Crystal, Space group, Functional, Result
monoclinic Cl1 Co2 H3 O3, C2/m, r2SCAN+U, elastic constant C44 17.4 GPa; elastic constant C55 23.0 GPa; elastic constant C66 38.4 GPa; elastic constant C15 -0.6 GPa; elastic constant C25 5.1 GPa; elastic constant C35 -10.9 GPa
monoclinic Au4 Cu3 Mn2, C2/m, r2SCAN meta-GGA, elastic constant C46 0.4 GPa
triclinic C4H8CoO7, P-1, r2SCAN+U+rVV10, elastic constant C44 25.4 GPa; elastic constant C55 6.5 GPa; elastic constant C66 18.2 GPa; elastic constant C14 -3.4 GPa; elastic constant C15 2.9 GPa; elastic constant C16 3.7 GPa
Ba(OH)I·4H2O, P-1, r2SCAN+rVV10, elastic constant C44 5.7 GPa; elastic constant C55 16.1 GPa; elastic constant C66 6.9 GPa; elastic constant C14 0.5 GPa; elastic constant C15 -6.7 GPa; elastic constant C16 -2.1 GPa
orthorhombic Al1 Cr5 Ta6, Immm, r2SCAN meta-GGA, elastic constant C11 323 GPa; elastic constant C12 155 GPa; elastic constant C13 169 GPa; elastic constant C22 322 GPa; elastic constant C23 137 GPa; elastic constant C33 302 GPa
tetragonal Rh1 Sn5 Sr1, P4/mmm, r2SCAN meta-GGA, elastic constant C11 107 GPa; elastic constant C12 42.0 GPa; elastic constant C13 44.4 GPa; elastic constant C33 97.8 GPa; elastic constant C44 29.9 GPa; elastic constant C66 36.9 GPa
rhombohedral As2 Na1 Sn2, R-3m, r2SCAN+rVV10, elastic constant C11 82.9 GPa; elastic constant C12 50.0 GPa; elastic constant C13 17.1 GPa; elastic constant C33 56.8 GPa; elastic constant C44 8.0 GPa; elastic constant C14 11.8 GPa
rhombohedral Mg2 Sr2 Zn15, R-3m, r2SCAN meta-GGA, elastic constant C11 129 GPa; elastic constant C12 39.8 GPa; elastic constant C13 34.4 GPa; elastic constant C33 121 GPa; elastic constant C44 36.5 GPa; elastic constant C14 -4.3 GPa
ErWB4, Pbam, r2SCAN meta-GGA, elastic constant C44 217 GPa; elastic constant C55 215 GPa; elastic constant C66 225 GPa
scheelite-type NaBiW2O8, I-4, r2SCAN meta-GGA, elastic constant C16 17.4 GPa
tetragonal Co2 Sc3 Zn1, P4/mmm, r2SCAN meta-GGA, elastic constant C11 169 GPa; elastic constant C12 51.4 GPa; elastic constant C13 58.0 GPa; elastic constant C33 149 GPa; elastic constant C44 63.6 GPa; elastic constant C66 61.1 GPa
defect chalcopyrite HgGa2Te4, -, r2SCAN+rVV10 and r2SCAN, elastic constant C16 0.0 GPa